Calculated properties

With r²SCAN, we obtain for Cs$_{3}$As$_{5}$O$_{9}$ (P31m, no. 157) a bulk modulus K of 17 GPa.
Calculations on Sr$_{4}$P$_{2}$Se (Fd$\bar{3}$m, no. 227) (at T = 600 K) with r²SCAN+rVV10 yield a median mean free path (MFP) of heat-conducting phonons of 17 nm, a thermal-conductivity-weighted median phonon group velocity of 1.9 km/s and a κ-weighted median phonon relaxation time of 7.8 ps.
Calculations on HgP$_{2}$ (P6$_{3}$/mmc, no. 194) with r²SCAN+rVV10 yield an enthalpy of formation of 0.04 eV atom⁻¹.
Calculations on FeCaBN (P4/nmm, no. 129) with r²SCAN yield a Fe 3d orbital occupancy per atom of 6.8, a DOS-weighted average of E − E$_{F}$ over occupied Fe 3d states of -2.22 eV, a B 2p orbital occupancy per atom of 2.2, a DOS-weighted average of E − E$_{F}$ over occupied B 2p states of -4.41 eV, a N 2p orbital occupancy per atom of 4.4 and a DOS-weighted average of E − E$_{F}$ over occupied N 2p states of -4.00 eV.
With GGA-PBEsol, we obtain for Sn$_{4}$PdRhBa$_{2}$ (Amm2, no. 38) (biaxial ε$_{∥}$ = -1.5%, (100) plane) a strain energy E$_{s}$ of 2.746 meV atom⁻¹ and an average in-plane normal stress (+ tensile, − compressive) of -1.130 GPa.
With HSEsol+SOC, we obtain for RhPt2Ni2Al5 (P4/mmm) a calculated band gap of 0.00 eV.
With HSE, we obtain for Al$_{3}$CoTa$_{2}$ (R$\bar{3}$m, no. 166) (+0.5% axial strain in the [11$\bar{2}$0] direction) a softest optical mode frequency at q = 0 (negative if unstable) of 108.1 1/cm.
Calculations on Hf$_{4}$N$_{3}$ (C2/m, no. 12) with r²SCAN yield an intraband plasma frequency of 3.82 eV, an RMS Fermi velocity of 4.44 ×10⁵ m/s, a ρ$_{0}$ × λ of 15.9 ×10⁻¹⁶ Ω m², a ħω_p,min of 3.44 eV, a plasma frequency along the direction where it is highest of 4.29 eV and a ρλ product along the best axis of 12.4 ×10⁻¹⁶ Ω m².
Calculations on amorphous aluminum silicon hafnium oxynitride (Al$_{0.52}$Si$_{0.35}$Hf$_{0.13}$O$_{0.696}$N$_{0.696}$) with r²SCAN+rVV10 (remark: a learned potential made the glass; this method failed its lab check; its conductivities tend to be low) yield a κ$_{AF}$(300 K) of 1.10 W/(m K) and a thermal diffusivity at room temperature of 0.479 mm²/s.
Calculations on the $\mathrm{Ba_{i}}^{×}$ defect in FeBaO$_{6}$I (P312, no. 149) (supercell size: 27 atoms, reference: pure elements) with r²SCAN (remark: not the ground state; doubtful) yield a formation enthalpy of -2.19 eV.
With r²SCAN+SOC, we obtain for BaMgGe (P63/mmc) a r2SCAN band gap with spin-orbit coupling of 0.10 eV.
Calculations on C10H8N2O4S (P-1) with r²SCAN+rVV10 yield an elastic tensor component C$_{24}$ of -3.8 GPa, an elastic tensor component C$_{25}$ of -0.5 GPa, an elastic tensor component C$_{26}$ of 3.5 GPa, an elastic tensor component C$_{34}$ of -4.3 GPa, an elastic tensor component C$_{35}$ of 5.1 GPa and an elastic tensor component C$_{36}$ of 7.2 GPa.
With GGA-PBEsol, we obtain for Al$_{4}$Ti$_{2}$Sc (I4/mmm, no. 139) a softest optical mode frequency at q = 0 (negative if unstable) of 127.3 1/cm, a basal-plane resistivity due to electron-phonon scattering at room temperature of 38.88 μΩ cm, a phonon resistivity ρ$_{ph}$ parallel to c at room temperature of 22.65 μΩ cm, an electron-phonon coupling strength λ of 0.319 and an electron mean free path (EMFP) at room temperature of 4.865 nm.
With r²SCAN, we obtain for Ca$_{6}$Si$_{5}$N$_{2}$ (Pmmn, no. 59) an atomic volume of 21.0 A^3/atom.
Calculations on MnYGe (P4/nmm, no. 129) with r²SCAN yield a max. atomic moment of 3.78 μ_B, a μ_0M_s of 0.00 T, a magnitude of the spin polarization at the Fermi level of 0.00 % and an energy gain of the FM state over the most stable alternative spin configuration of -115 meV per magnetic atom.
With r²SCAN+U, we obtain for Ta$_{2}$Ce$_{2}$O$_{7}$Cl$_{2}$ (C2/m, no. 12) a magnitude of the Cl quadrupole coupling constant of 6.27 MHz and a position of the highest-frequency peak in the chlorine NQR spectrum of 3.39 MHz.
With r²SCAN+rVV10 with HSE06 band edges, we obtain for the AlB2-type YSi$_{2}$ (10$\bar{1}$0)/ZnSb (100) contact (remark: this method failed a lab check: a barrier's change between two metals on one substrate) an E$_{c}$ − E$_{F}$ at the interface of 0.59 eV.
Calculations on AlPt$_{4}$Mg$_{2}$Y (R$\bar{3}$m, no. 166) with r²SCAN yield a reflectivity at 450 nm of 56 %, a reflectivity at 550 nm of 64 %, a reflectivity at 633 nm of 72 % and a reflectivity at 650 nm of 72 %.
Calculations on PdCo$_{3}$Sc$_{2}$ (P6$_{3}$/mmc, no. 194) with r²SCAN yield a Sc 3d projected DOS at the Fermi level (states/eV per Sc atom) of 0.34, a Co 3d projected DOS at the Fermi level (states/eV per Co atom) of 0.39 and a Pd 4d projected DOS at the Fermi level (states/eV per Pd atom) of 0.18.
With r²SCAN, we obtain for RhPb (P6/mmm) a resistivity × MFP, worst axis of 49.7 ×10⁻¹⁶ Ω m².
Calculations on NiWP$_{2}$ (P6$_{3}$/mmc, no. 194) with r²SCAN+SOC (remark: The undoped crystal's own electrons and holes change the coefficient by 10 μV/K or more up to 10²¹ per cm³ at 300 K, up to 10²¹ at 600 K and up to 10²¹ at 900 K, and the second set's often at heavier doping and lower temperature too. Those values, of which some even have their sign reversed, hang on the overlap, and on giving electrons and holes the same relaxation time. r2SCAN can close a real gap. HSE06 gives these bands no gap) yield an intrinsic Seebeck coefficient at 900 K with DOS scattering of 10 μV K⁻¹.
With r²SCAN+rVV10, we obtain for GeSb$_{3}$Se$_{6}$ (R3, no. 146) an enthalpy of formation of -0.17 eV atom⁻¹.
Calculations on AuRhBa$_{2}$Ge (P4/nmm, no. 129) with r²SCAN yield a C$_{abs}$/V of a small sphere in water (400–700 nm) of 31 μm²/μm³ and a C$_{abs}$/V of a small sphere in water (700–1350 nm) of 8.8 μm²/μm³.
Calculations on the (110) surface of Tm2Ru (I4/mcm) with r²SCAN yield a γ$_{surf}$ of 1.26 J m-2.
Calculations on ordered TlTe$_{0.5}$S$_{1.5}$ (Pnma, no. 62) with r²SCAN+rVV10 shifted to the HSE06 gap yield a calculated E$_{onset}$ − E$_{g}$ of 0.26 eV, a direct absorption onset at α = 10 μm⁻¹ of 2.34 eV, a direct optical absorption coefficient α at λ = 589 nm of 2.8 per μm and a η$_{max}$ of an ideal 0.5 μm thick solar cell (direct transitions only) of 19.9 %.
Calculations on NiH$_{2}$P$_{2}$O$_{6}$·6H$_{2}$O (P2$_{1}$/c, no. 14) with r²SCAN+U+rVV10 yield an absolute difference between majority- and minority-spin VBM energies of 0.20 eV and a width of the fully spin-polarized energy window above the CBM of 0.54 eV.
With r²SCAN, we obtain for Y2Co3AlGe4 (P-4m2) a D$_{calc}$ of 6.84 g/cm3.
With PBEsol, with HSE06's band energies, we obtain for O3-NaScO2 (R-3m) an acoustic-mode share of the resistance to electron transport, to the nearest 5 percent of 0.00 %, an electron transport relaxation time τ$_{e}$ of 20 fs, a best-axis electron mobility from a full-matrix-element calculation of 38 cm² V⁻¹ s⁻¹, a magnitude of the Seebeck coefficient at an electron concentration of 10¹⁸ cm⁻³ in that model of 560 μV K⁻¹, a HSE06 electron DOS effective mass of 2.48 m_0 and a μ$_{n}$ in the basal plane of a hexagonal, trigonal or tetragonal structure of 38 cm² V⁻¹ s⁻¹.
Calculations on C$_{8}$H$_{8}$CuN$_{2}$O$_{6}$ (P2$_{1}$/c, no. 14) with r²SCAN+rVV10 yield an absolute difference between majority- and minority-spin VBM energies of 0.12 eV and a width of the fully spin-polarized energy window above the CBM of 2.63 eV.
Calculations on F-43m CdTe(110) on Cmcm La3TaO7(001) with r²SCAN+rVV10 with HSE06 band edges yield a valence band offset ΔE$_{v}$ (positive if lower in La$_{3}$TaO$_{7}$) of 0.960 eV and a conduction band offset ΔE$_{c}$ (positive if lower in La$_{3}$TaO$_{7}$) of -2.68 eV.
With r²SCAN with HSE06 band edges, we obtain for the $\mathrm{F_{O}}$ defect in Ga$_{2}$Pr$_{4}$O$_{9}$ (P2$_{1}$/c, no. 14) (Wyckoff position 4e (0.42, 0.0, 0.11), at the chemical potential limit most favorable to the defect) (remark: further charges may be stable) a defect formation enthalpy with the Fermi energy at midgap of -0.54 eV.
Calculations on BaGeO$_{3}$ (P2$_{1}$2$_{1}$2$_{1}$, no. 19) with r²SCAN yield an E_above_hull of 15 meV atom⁻¹, an E$_{coh}$ per atom of 5.37 eV atom⁻¹ and a D$_{calc}$ of 5.02 g/cm3. Measurements on BaGeO3 (hexagonal) find a density of 4.73 g/cm³.